Simulation summary

Task: estimate the DFT (r2SCAN) result for Th$_{3}$NbIn$_{2}$Sn$_{3}$ (space group P6$_{3}$/mcm, No. 193).
Answer: magnetic moment 0.00 μB per formula unit

Task: estimate the DFT (r2SCAN) result for zirconium diarsenide (space group I4/mmm, No. 139).
Answer: magnetic moment 0.00 μB per formula unit

Task: estimate the DFT (r2SCAN) result for K$_{9}$(CN$_{2}$)$_{4}$(N$_{3}$) (space group P1, No. 1).
Answer: magnetic moment 0.00 μB per formula unit

Q: What does DFT (r2SCAN) give for vanadium diboride (space group R-3m, No. 166)?
A: The magnetic moment is 0.00 μB per formula unit.

Q: What does r2SCAN+rVV10 give for CsHf$_{20}$HTe$_{8}$ (space group Pmm2, No. 25)?
A: The magnetic moment is 0.00 μB per formula unit.

Task: estimate the r2SCAN+rVV10 result for Ta$_{2}$Pt$_{3}$S$_{8}$ (space group Pbam, No. 55).
Answer: magnetic moment 0.00 μB per formula unit

Q: What does r2SCAN+rVV10 give for BiVSiO6 (space group Pc)?
A: The magnetic moment is 0.00 μB per formula unit.

Q: What does r2SCAN+rVV10 give for CaBi$_{2}$Te$_{4}$ (space group R-3m, No. 166)?
A: The magnetic moment is 0.00 μB per formula unit.

Task: estimate the SCAN+rVV10 result for Co3GaAl2In (space group C2/m) (remark: another spin order may be lower).
Answer: magnetic moment 1.22 μB per formula unit

Task: estimate the DFT-PBE result for Ta6Ni16Si7 (space group Fm-3m).
Answer: magnetic moment 0.00 μB per formula unit

Q: What does HISS give for Ni7Ge (space group P-6m2)?
A: The magnetic moment is 5.27 μB per formula unit.

Q: What does DFT (r2SCAN) give for Li3Mn2Fe3O8 (space group P2) (remark: the magnetic order is undecided)?
A: The magnetic moment is 0.00 μB per formula unit.